Simulation summary

Formula  Space group  Case  Functional  Ratio of coherences' conductivity κ_C to total lattice thermal conductivity at 300 K (Boltzmann equation, machine-learned force field) [%]  Four-phonon scattering fraction for heat-carrying phonons at 300 K (BTE, MLIP) [%]  MLIP-BTE mean free path Λ_50 at 50% thermal conductivity accumulation at 300 K [nm]  Lattice thermal conductivity along the a axis at 300 K from the Boltzmann transport equation with a machine learning interatomic potential [W/m-K]  κ_ph,b (300 K, MLIP + BTE) [W/m-K]  MLIP-based BTE lattice thermal conductivity along c at 300 K [W/m-K]
hexagonal Ba5V3O12I  #176  temperature: 300  Boltzmann equation in PET-MAD, on a structure that the potential relaxed and DFT didn't  42.93  13.7  9.5  0.64  0.64  1.10
tetragonal Be2SiO4 (beryllium silicate)  #122  temperature: 300, grain: 20  Boltzmann equation in PET-MAD, on a structure that the potential relaxed and DFT didn't  0.82  1.9  132.1  90.40  90.40  88.92
cubic Cu2SeO4  #198  temperature: 300  Boltzmann equation in PET-OMat, on a structure that the potential relaxed and DFT didn't  39.85  13.4  15.3  0.97  0.97  0.97
KGaSnP2  P63mc  temperature: 300  Boltzmann equation in PET-MAD, on a structure that the potential relaxed and DFT didn't  1.03  11.3  39.8  9.28  9.28  2.43
calcite-type aluminum orthoborate  -  temperature: 300, grain: 20  Boltzmann equation in PET-MAD, on a structure that the potential relaxed and DFT didn't  1.27  3.4  36.4  41.03  41.03  39.82
trigonal CsAu3S2  #164  temperature: 300  Boltzmann equation in PET-MAD, on a structure that the potential relaxed and DFT didn't  25.31  30.2  3.0  0.48  0.48  0.22
double perovskite barium indium niobate  -  temperature: 300  Boltzmann equation in PET-MAD, on a structure that the potential relaxed and DFT didn't  5.99  12.0  10.1  6.32  6.32  6.32
rhombohedral InAlSb2  #160  temperature: 300  Boltzmann equation in PET-MAD, on a structure that the potential relaxed and DFT didn't  0.43  20.0  186.5  15.73  15.73  12.59
trigonal BeAl2As2Te  #156  temperature: 300  Boltzmann equation in PET-MAD, on a structure that the potential relaxed and DFT didn't  0.26  11.4  177.6  51.57  51.57  39.81